Simulation summary

We ran DFT (r2SCAN) on UPuFeIr intermetallic (F-43m) and found that its ħω_p is 3.21 eV, its square root of the mean-square Fermi velocity is 2.84 ×10⁵ m/s, its ρ·λ is 14.2 ×10⁻¹⁶ Ω m² and its spin polarization of the current is 23 %.
We ran DFT (r2SCAN) on Ca8Ag2Bi intermetallic (C2/m) and found that its ħω_p is 2.45 eV, its square root of the mean-square Fermi velocity is 3.60 ×10⁵ m/s, its ρ·λ is 31.4 ×10⁻¹⁶ Ω m², its plasma frequency along the direction where it is lowest is 2.14 eV, its Drude plasma energy (maximum over directions) is 2.66 eV and its resistivity × MFP along the best axis is 28.3 ×10⁻¹⁶ Ω m².